First-principles data

1. trigonal Al3NiPtRh (P3m1): MACE-MPA-0 (machine-learned potential) unit cell volume 81.05 Å³, number of atoms in the cell 6, volume per atom 13.51 Å³
2. monoclinic Ga3Cd3As3SeS2 (Cm): DFT-LDA unit cell volume (Z = 2) 567.0 Å³, volume per atom 23.63 Å³
3. BaCuSnO4 (I4mm): DFT (PBEsol) unit cell volume 189.9 Å³, number of atoms in the cell 14, volume per atom 13.56 Å³
4. orthorhombic SnGa2GeS6 (Fdd2): r2SCAN meta-GGA unit cell volume 3912 Å³, number of formula units Z 16
5. VWO4 (Cmmm): r2SCAN+U unit cell volume (12 atoms) 131.0 Å³, volume per atom 10.92 Å³
6. monoclinic InAu5Cu (P21/m): r2SCAN meta-GGA unit cell volume (Z = 2) 241.1 Å³
7. CoTiO3 (R-3): PET-OMat-S (machine-learned potential) unit cell volume (hexagonal axes) 316.4 Å³, number of formula units Z 6
8. As2O2S (P1): r2SCAN+rVV10 unit cell volume (30 atoms) 617.1 Å³
9. tetragonal ZnAu5Cu4 (P4/mmm): r2SCAN meta-GGA unit cell volume 147.3 Å³, number of formula units Z 1
10. cubic TaBaO3 (Pm-3m): r2SCAN meta-GGA unit cell volume (5 atoms) 68.71 Å³
11. orthorhombic WTiTlO5F (Ima2): r2SCAN meta-GGA unit cell volume 553.3 Å³, number of formula units Z 4
12. triclinic BiCs5O5 (P1): r2SCAN meta-GGA unit cell volume (11 atoms) 284.7 Å³
13. orthorhombic SiS2 (Pnnm): MACE-MPA-0 (machine-learned potential) (remark: doubtful: it relaxed to a cell whose proportions differ from the given one's by over 8%) unit cell volume (Z = 2) 112.3 Å³
14. CsCrF4 (P-62m): r2SCAN meta-GGA unit cell volume (Z = 3) 309.6 Å³
15. orthorhombic Ni4Zr2HfGe2Si2 (Immm): PET-OMat-S (machine-learned potential) unit cell volume 322.9 Å³, number of atoms in the cell 22
16. 1T-PtSe2: r2SCAN+rVV10 (remark: doubtful: it relaxed to a cell whose proportions differ from the given one's by over 8%) unit cell volume 63.81 Å³, number of formula units Z 1, volume per atom 21.27 Å³